r²SCAN predicts that CaGeO3 wollastonite [P-1] has a conventional cell volume (30 atoms) of 434.1 Å³ and a volume per atom of 14.47 Å³.
r2SCAN+rVV10 predicts that monoclinic RuAl15Bi8As8 [C2] has a conventional cell volume (64 atoms) of 1709 Å³.
revTPSS predicts that tetragonal lead bromide fluoride [P4/nmm] has a conventional cell volume of 133.1 Å³, a number of atoms in the cell of 6 and a volume per atom of 22.19 Å³.
optB88-vdW predicts that hexagonal WReS2Se2 [P-6m2] has a conventional cell volume (Z = 1) of 120.3 Å³ and a volume per atom of 20.05 Å³.
r²SCAN predicts that tiemannite (mercury(II) selenide) has a conventional cell volume (8 atoms) of 237.5 Å³.
PET-OMat-S (machine-learned potential) predicts that FeCo5B2 [P21] has a conventional cell volume of 151.0 Å³ and a number of atoms in the cell of 16.
PBE gives Ag2Bi2Se3S [Imm2] a conventional cell volume of 396.5 Å³ and a number of formula units Z of 2.
r2SCAN+rVV10 gives triclinic C10H15N3OS [P-1] a conventional cell volume of 546.6 Å³ and a number of atoms in the cell of 60.
PBEsol predicts that rhombohedral Nd4Ti3O12 [R-3] has a conventional cell volume (hexagonal axes, Z = 3) of 666.9 Å³ and a volume per atom of 11.70 Å³.
PET-OMAD-S (machine-learned potential) predicts that monoclinic Al4N2PAs [Pm] has a conventional cell volume of 123.5 Å³, a number of atoms in the cell of 8 and a volume per atom of 15.44 Å³.
PET-OMAD-S (machine-learned potential) gives rock-salt rubidium chloride a conventional cell volume (8 atoms) of 280.1 Å³.
r2SCAN+D3(BJ) gives monoclinic Pd2PtNiS8 [C2/m] a conventional cell volume of 452.8 Å³ and a number of formula units Z of 2.